First-principles data

## Sr-Ag-In compound SrAg3In3 (space group Pmmn, No. 59)
r2SCAN results
average Bader volume per Sr atom: 20.8 Å3
average Bader volume per Ag atom: 24.0 Å3
average Bader volume per In atom: 24.5 Å3

## Ba4SnI4 (space group C2/m)
r2SCAN+rVV10 results
average Bader volume per Ba atom: 31.7 Å3
average Bader volume per Sn atom: 63.0 Å3
average Bader volume per I atom: 58.5 Å3

## Sc5TiCo6 (space group Cmmm)
r2SCAN results
average Bader volume per Sc atom: 10.6 Å3
average Bader volume per Ti atom: 10.8 Å3
average Bader volume per Co atom: 19.5 Å3

## Hf-Fe-Ni-Al compound HfFeNiAl (space group F-43m, No. 216)
r2SCAN results
average Bader volume per Hf atom: 13.0 Å3
average Bader volume per Fe atom: 16.8 Å3
average Bader volume per Ni atom: 16.9 Å3
average Bader volume per Al atom: 8.7 Å3

## Mn-Pd-Al compound MnPd3Al2 (space group P4/mmm, No. 123)
r2SCAN results
average Bader volume per Mn atom: 12.1 Å3
average Bader volume per Pd atom: 20.8 Å3
average Bader volume per Al atom: 6.3 Å3

## Hf3N2 (hafnium nitride) (space group R3m, No. 160)
r2SCAN results
average Bader volume per Hf atom: 15.0 Å3
average Bader volume per N atom: 11.8 Å3

## Sc4CSe2 (space group Cmmm)
r2SCAN results
average Bader volume per Sc atom: 14.8 Å3
average Bader volume per C atom: 20.9 Å3
average Bader volume per Se atom: 32.4 Å3

## Sc5Zr5Ge6 (scandium zirconium germanide) (space group Amm2, No. 38)
r2SCAN results
average Bader volume per Sc atom: 11.6 Å3
average Bader volume per Zr atom: 18.8 Å3
average Bader volume per Ge atom: 27.2 Å3

## La6NiZn5 (space group Immm)
r2SCAN results
average Bader volume per La atom: 25.0 Å3
average Bader volume per Ni atom: 25.5 Å3
average Bader volume per Zn atom: 26.3 Å3

## LaNi5Ge2 (lanthanum nickel germanide) (space group Immm, No. 71)
r2SCAN results
average Bader volume per La atom: 20.0 Å3
average Bader volume per Ni atom: 13.2 Å3
average Bader volume per Ge atom: 15.1 Å3

## La2NbPt3Ge4 (lanthanum niobium platinum germanide) (space group P-4m2, No. 115)
r2SCAN results
average Bader volume per La atom: 21.3 Å3
average Bader volume per Nb atom: 16.9 Å3
average Bader volume per Pt atom: 23.7 Å3
average Bader volume per Ge atom: 17.1 Å3

## Ba2MnAlS5 (barium manganese aluminum sulfide) (space group Cmc2_1, No. 36)
r2SCAN+rVV10 results
average Bader volume per Ba atom: 25.5 Å3
average Bader volume per Mn atom: 10.9 Å3
average Bader volume per Al atom: 5.4 Å3
average Bader volume per S atom: 30.2 Å3

## Tl2AgMnBr6 (space group C2/m)
r2SCAN+U+rVV10 results
average Bader volume per Tl atom: 32.1 Å3
average Bader volume per Ag atom: 17.6 Å3
average Bader volume per Mn atom: 11.2 Å3
average Bader volume per Br atom: 32.8 Å3

## Mn-In compound MnIn5 (space group I4/mcm, No. 140)
r2SCAN results
average Bader volume per Mn atom: 15.9 Å3
average Bader volume per In atom: 25.8 Å3

## Cr-Ru compound Cr4Ru (space group I4/m, No. 87)
r2SCAN results
average Bader volume per Cr atom: 11.8 Å3
average Bader volume per Ru atom: 17.8 Å3

## Gd2Ge2O7 (space group C2/m)
r2SCAN results
average Bader volume per Gd atom: 15.5 Å3
average Bader volume per Ge atom: 7.6 Å3
average Bader volume per O atom: 16.2 Å3